r²SCAN predicts that Ni2Al5 (P63/mmc) has an electronic DOS at the Fermi energy of 0.40 per eV per atom.

r²SCAN gives 6H-perovskite Ir2LuBa3O9 (remark: metallic, and in good metals electrons carry most of the heat) a bulk/shear modulus ratio of 2.57, a speed of longitudinal sound waves of 4.91 km s⁻¹, a transverse wave speed cT of 2.49 km s⁻¹, a mean sound velocity vm of 2.79 km s⁻¹, a θD of 342 K and a minimum lattice thermal conductivity κ_min of 0.93 W m-1 K-1.

DFT-LDA gives trigonal ZrIn2Cl6 (#164) a lowest optical-branch frequency at the BZ center (negative for an imaginary mode) of -39.84 cm^-1.

r2SCAN+rVV10 gives rhombohedral AcIn2NaBr6 (#146) a cell volume per atom of 36.5 Å³ per atom.